Computed values

Q: What does DFT (PBEsol) give for Zr2CN (space group P4/nmm) (2 + 2 superlattice)?
A: The phonon-induced electrical resistivity parallel to the basal plane at 300 K is 10.79 uOhm cm, the e-ph resistivity at 300 K (I ∥ c) is 26.97 uOhm cm, the electron-phonon interaction constant lambda is 0.362 and the mean free path l$_{e}$ of conduction electrons at 300 K is 11.44 nm.